When Ac₂LaRb₃O₆ (No. 12) is calculated with r2SCAN, the elastic constant C11 is 146 GPa, the elastic constant C12 is 53.0 GPa, the elastic constant C13 is 30.9 GPa, the elastic constant C22 is 146 GPa, the elastic constant C23 is 30.9 GPa and the elastic constant C33 is 89.8 GPa.

When C₁₈H₁₃NO (No. 15) is calculated with r²SCAN+rVV10, the elastic constant C44 is 2.5 GPa, the elastic constant C55 is 2.6 GPa, the elastic constant C66 is 7.0 GPa, the elastic constant C15 is -4.2 GPa, the elastic constant C25 is 0.2 GPa and the elastic constant C35 is 2.3 GPa.

We ran r²SCAN+rVV10 on PdBa₆Se₅ (No. 12) and found that its elastic constant C44 is 30.5 GPa, its elastic constant C55 is 30.6 GPa, its elastic constant C66 is 22.9 GPa, its elastic constant C15 is -10.8 GPa, its elastic constant C25 is 10.7 GPa and its elastic constant C35 is 0.0 GPa.

We ran r2SCAN on Sr2Mg2Ag (C2/c) and found that its elastic constant C44 is 14.5 GPa, its elastic constant C55 is 16.3 GPa, its elastic constant C66 is 10.1 GPa, its elastic constant C15 is -7.7 GPa, its elastic constant C25 is 2.1 GPa and its elastic constant C35 is 0.7 GPa.

We ran r2SCAN on Zn4SeS3 (R3m) and found that its elastic constant C11 is 129 GPa, its elastic constant C12 is 51.6 GPa, its elastic constant C13 is 43.0 GPa, its elastic constant C33 is 139 GPa, its elastic constant C44 is 29.6 GPa and its elastic constant C14 is 12.6 GPa.

When V₅Nd₄Si₄O₂₂ (No. 2) is calculated with r²SCAN+U, the elastic constant C44 is 86.1 GPa, the elastic constant C55 is 58.2 GPa, the elastic constant C66 is 103 GPa, the elastic constant C14 is 2.1 GPa, the elastic constant C15 is 5.1 GPa and the elastic constant C16 is 3.5 GPa.

We ran r²SCAN+rVV10 and r²SCAN on GaCdSbS (No. 160) and found that its elastic constant C11 is 100 GPa, its elastic constant C12 is 38.6 GPa, its elastic constant C13 is 33.8 GPa, its elastic constant C33 is 110 GPa, its elastic constant C44 is 20.4 GPa and its elastic constant C14 is -8.3 GPa.

We ran r²SCAN+rVV10 on AlLa₂SrO (No. 123) and found that its elastic constant C11 is 129 GPa, its elastic constant C12 is 40.1 GPa, its elastic constant C13 is 31.6 GPa, its elastic constant C33 is 109 GPa, its elastic constant C44 is 40.2 GPa and its elastic constant C66 is 38.7 GPa.

When Mg3Pd2Au2 (C2/m) is calculated with r2SCAN, the elastic constant C44 is 53.0 GPa, the elastic constant C55 is 34.0 GPa, the elastic constant C66 is 56.2 GPa, the elastic constant C15 is -24.7 GPa, the elastic constant C25 is 7.6 GPa and the elastic constant C35 is 13.0 GPa.

We ran r2SCAN on InNi₂Ca₂ (No. 15) and found that its elastic constant C46 is 0.3 GPa.

When RuAlSr₂O₆ (No. 225) is calculated with r2SCAN, the elastic constant C11 is 323 GPa, the elastic constant C12 is 117 GPa and the elastic constant C44 is 125 GPa.

We ran r²SCAN+rVV10 on C₁₆H₁₂CdCl₂N₄O₂ (No. 15) and found that its elastic constant C46 is -0.5 GPa.

We ran r2SCAN on tungsten bronze Ta₅LaK₂O₁₅ and found that its elastic constant C11 is 324 GPa, its elastic constant C12 is 107 GPa, its elastic constant C13 is 83.6 GPa, its elastic constant C33 is 447 GPa, its elastic constant C44 is 79.3 GPa and its elastic constant C66 is 119 GPa.

When Al₂InY₆ (No. 71) is calculated with r2SCAN, the elastic constant C11 is 95.0 GPa, the elastic constant C12 is 30.1 GPa, the elastic constant C13 is 34.1 GPa, the elastic constant C22 is 91.4 GPa, the elastic constant C23 is 38.8 GPa and the elastic constant C33 is 91.5 GPa.

When Ru₃MnSc₄ (No. 139) is calculated with r2SCAN, the elastic constant C11 is 201 GPa, the elastic constant C12 is 107 GPa, the elastic constant C13 is 81.7 GPa, the elastic constant C33 is 201 GPa, the elastic constant C44 is 54.8 GPa and the elastic constant C66 is 71.6 GPa.

We ran r2SCAN on Co3N (P6322) and found that its elastic constant C11 is 322 GPa, its elastic constant C12 is 127 GPa, its elastic constant C13 is 153 GPa, its elastic constant C33 is 319 GPa and its elastic constant C44 is 103 GPa.

We ran r2SCAN on Co₃Mn₂Si (No. 65) and found that its elastic constant C44 is 161 GPa, its elastic constant C55 is 165 GPa and its elastic constant C66 is 85.5 GPa.

We ran r2SCAN on SnZr₂Sc (No. 63) and found that its elastic constant C11 is 115 GPa, its elastic constant C12 is 48.1 GPa, its elastic constant C13 is 69.5 GPa, its elastic constant C22 is 188 GPa, its elastic constant C23 is 46.3 GPa and its elastic constant C33 is 117 GPa.

When ordered Sr₂.₅Ca₀.₅AlO₄F (No. 42) is calculated with r2SCAN, the elastic constant C11 is 173 GPa, the elastic constant C12 is 70.0 GPa, the elastic constant C13 is 51.6 GPa, the elastic constant C22 is 213 GPa, the elastic constant C23 is 62.6 GPa and the elastic constant C33 is 180 GPa.

When Ga₂S₃ (No. 8) is calculated with r²SCAN+rVV10 and r²SCAN, the elastic constant C11 is 29.1 GPa, the elastic constant C12 is 18.6 GPa, the elastic constant C13 is 18.3 GPa, the elastic constant C22 is 107 GPa, the elastic constant C23 is 10.7 GPa and the elastic constant C33 is 60.0 GPa.

We ran r2SCAN on LaBa₅Si₆ (No. 62) and found that its elastic constant C11 is 54.0 GPa, its elastic constant C12 is 22.2 GPa, its elastic constant C13 is 18.6 GPa, its elastic constant C22 is 82.1 GPa, its elastic constant C23 is 23.0 GPa and its elastic constant C33 is 59.7 GPa.

We ran r2SCAN on Ba₂SiS₈O₂₈ (No. 14) and found that its elastic constant C46 is -0.1 GPa.

When SnRhY₂ (No. 11) is calculated with r2SCAN, the elastic constant C44 is 42.3 GPa, the elastic constant C55 is 33.7 GPa, the elastic constant C66 is 30.2 GPa, the elastic constant C15 is -6.1 GPa, the elastic constant C25 is 6.4 GPa and the elastic constant C35 is 7.1 GPa.

When AgLa₆Te₅ (No. 12) is calculated with r²SCAN+rVV10, the elastic constant C46 is 20.3 GPa.